crystal, space group, method, result
HfGeSe₄, Cmc2₁, r²SCAN+rVV10, electron mass within layers 0.43 m_e; electron density of states mass 0.98 m_e; effective density of conduction states at 300 K 2.4e+19 per cm³; distance to the next conduction band 0.00 eV; hole mass 0.50 m_e; hole mass within layers 0.45 m_e
FeThBr6, C2/c, r²SCAN+U+rVV10, electron mass within layers 15 m_e; electron density of states mass 14 m_e; effective density of conduction states at 300 K 1.3e+21 per cm³; distance to the next conduction band of its spin 0.15 eV; hole mass 16 m_e; hole mass within layers 11 m_e